K2PrSmS4 (P2/m, monoclinic) was studied in r2SCAN+rVV10 (remark: 4f levels left out), where its energy above hull equals 2 meV/atom and its density equals 3.79 g/cm³.